1. Ca9Sn3N2 (P-3m1): r²SCAN mean phonon frequency ⟨ω⟩ for Ca atoms 169 cm⁻¹, mean phonon frequency ⟨ω⟩ for Sn atoms 86 cm⁻¹, mean phonon frequency ⟨ω⟩ for N atoms 385 cm⁻¹
2. non-crystalline Ga40O60, substitutional phosphorus on the gallium site (P_Ga): HSE06 (remark: this method failed its lab check; a learned potential made the glass) standard deviation over sites of the +2/0 transition level above the valence band edge 0.36 eV
3. BaMg5Bi4 (P-3m1), (0001) surface, ending in half a plane of Mg over Bi: r2SCAN+rVV10 outward displacement of the outermost Mg atoms relative to the slab centre -1.16 angstrom
4. Al3Au2La (P6/mmm, No. 191): r²SCAN reflectance at a wavelength of 450 nm 58 %, reflectance at a wavelength of 550 nm 63 %, reflectance at a wavelength of 633 nm 57 %, reflectance at a wavelength of 650 nm 58 %
5. BiLaO4 (P2/c, No. 13), (11-1) surface: HSE06, as a correction to r2SCAN (remark: about 0.3 eV less on a face of like energy) E_vac − E_VBM (HSE06) 7.79 eV, E_vac − EC (HSE06) 5.45 eV
6. GaIn2As3 (I-4m2, No. 119), (116) surface: r²SCAN surface ionization potential 5.12 eV
7. C6H12CaMnO12 (C2/c), (11-1) surface, ending in H (out of CaCH2O) over O, HO (out of H2O), H (out of H2O), CaCHO (out of CaCH2O) and HO, from the bulk band edges: HSE06 surface electron affinity (EA) 2.10 eV
8. C5H4CuO4 (P41212, No. 92): HSE06 calculated VBM–CBM gap 4.12 eV
9. SnTiS3Se (Cm, No. 8): r2SCAN+rVV10 density ρ 4.246 g cm⁻³, mean distance to the closest neighbouring atom 2.484 angstrom, a-axis lattice constant 13.38 angstrom, cell parameter along the b axis 3.560 angstrom, c lattice constant 6.314 angstrom, angle β between the conventional lattice vectors a and c 117.3 °
10. C5H4N2O3S2 (P-1), -3.6% biaxial strain in the (001) plane, other dimensions held: HSE06+D3(BJ) calculated minimum direct energy gap 3.178 eV
11. cubic InAs(110)/cubic InP(110): HSE06 ΔEv (InAs relative to InP) 0.43 eV
12. Sn3Pd12Cr (P4/mmm, No. 123): GGA-PBEsol formation energy per atom -0.41 eV per atom
13. BiMg7 (Fm-3m, No. 225): r²SCAN unscreened intraband plasma energy 5.88 eV, lowest plasmon energy ħω_pl 11.43 eV, plasmonic FOM (−Re ε/Im ε) at 633 nm 0.80, absorptance averaged over the solar spectrum in the opaque limit 21 %, daylight transmittance of a 10 nm film 14 %, absorptive part ε2 of the interband dielectric function averaged from 800 to 2500 nm 58
14. Ni2PtCo3 (P3m1, No. 156): PBEsol+SOC near-Fermi-level density of states (DOS, window half-width ≈ 0.2 eV) 1.132 states/eV per atom, highest spin moment of any atom 1.786 μB, maximum magnitude of the site-projected orbital moment 0.086 μB
15. Sr2Cu2O5 (Pbam): PBEsol+DMFT largest screened d-shell local moment in the paramagnetic phase 0.042 μB, largest instantaneous d-electron local moment 0.862 μB, quasiparticle mass enhancement 1.159
16. Zr2PdAgF11 (C2/m, No. 12): r²SCAN Ag 4d electron count per atom (filled states) 9.9, centroid of the occupied Ag 4d PDOS (E_VBM = 0) -0.75 eV, Pd 4d electron count per atom (filled states) 8.2, centroid of the occupied Pd 4d PDOS (E_VBM = 0) -2.41 eV, Zr 4d electron count per atom (filled states) 1.5, centroid of the occupied Zr 4d PDOS (E_VBM = 0) -5.76 eV